Computed values

We ran r2SCAN on B1 scandium(III) nitride (ε_[001] = +1%, uniaxial) and found that its E(ε) − E(0) is 1.263 meV/atom and its σ (uniaxial, tension positive) is 3.487 GPa.

When CsCl-type IrAl (biaxially strained by -1.5% in the (001) plane) is calculated with PET-OMat-S (machine-learned potential), the E(ε) − E(0) is 5.095 meV/atom and the mean in-plane stress σ∥ (positive = tensile) is -3.787 GPa.